Simulation summary

r²SCAN+SOC gives conduction-band electrons in InNbO<sub>4</sub> (space group Pnc2, no. 30) a Seebeck coefficient at 600 K (doping 1e+18 per cm³) of -808 μV/K, a Seebeck coefficient at 600 K (doping 1e+19 per cm³) of -610 μV/K, a Seebeck coefficient at 600 K (doping 1e+20 per cm³) of -411 μV/K and a Seebeck coefficient at 600 K (doping 1e+21 per cm³) of -214 μV/K.
r²SCAN shifted to the HSE06 gap gives triclinic NbO<sub>3</sub>Rb a refractive index at 589 nm (at 26° from c) of 1.87, a refractive index at 589 nm (at 24° from b) of 1.90 and a refractive index at 589 nm (at 26° from a) of 1.92.
DFT (r2SCAN) predicts that the (100) surface of Cu3TaTe4 (space group P-43m) has a surface energy of 0.40 J/m2.
BEEF-vdW gives AgBaCaIrN (space group Imma, no. 74) ((001)-plane biaxial strain: +0.5%) a volume of 23.5 Å³/atom.
HSE12 predicts that Mg<sub>2</sub>Si (space group P-62m, no. 189) has a density of states within about 0.2 eV of the Fermi level of 0.132 states/eV per atom.
r²SCAN+D3(BJ)-ATM+SOC gives Si substituting for Sb in Hf5CuSb3 (space group P63/mcm) (1 in 12) (remark: doubtful: it includes the strain energy of another functional's geometry) a substitution energy of -0.16 eV.
r²SCAN with HSE06 band edges gives N incorporated on the O sublattice in O<sub>2</sub>SSc<sub>2</sub> (space group P6<sub>3</sub>/mmc, no. 194) (in the growth regime where the defect forms most readily) (remark: further charges may be stable) a formation energy with Fermi level in mid gap of 0.71 eV.
DFT (r2SCAN) predicts that HfZr3Si8 (space group Cm) (Imm2 order) has a density of states within about 0.4 eV of the Fermi level of 0.252 states/eV per atom and an energy relative to the Cm order of -0.044 meV/atom.